Simulation summary

formula; symmetry; theory; result
Ce3NiS6; Cmc21; r2SCAN meta-GGA; "energy above hull (E_hull) 54 meV atom⁻¹; cohesive energy 5.32 eV/atom; electronic density of states at the Fermi level N(EF) 1.41 per eV per atom; bare Sommerfeld coefficient 33.3 mJ/(mol K²); calculated density 4.62 g/cm3"
LaY2Cu3; P4/mmm; r2SCAN meta-GGA; "energy above hull (E_hull) 35 meV atom⁻¹; cohesive energy 4.16 eV/atom; electronic density of states at the Fermi level N(EF) 0.67 per eV per atom; bare Sommerfeld coefficient 9.48 mJ/(mol K²); calculated density 6.43 g/cm3"
Ag1 La2 Si2; P4/mbm; r2SCAN meta-GGA; "energy above hull (E_hull) 79 meV atom⁻¹; cohesive energy 4.63 eV/atom; electronic density of states at the Fermi level N(EF) 0.60 per eV per atom; bare Sommerfeld coefficient 7.10 mJ/(mol K²); calculated density 5.97 g/cm3"
Ir2 Sr2 Zn1; Immm; r2SCAN meta-GGA; "energy above hull (E_hull) 14 meV atom⁻¹; cohesive energy 4.22 eV/atom; electronic density of states at the Fermi level N(EF) 0.45 per eV per atom; bare Sommerfeld coefficient 5.30 mJ/(mol K²); calculated density 9.12 g/cm3; formation energy per atom including spin-orbit coupling -0.352 eV/atom"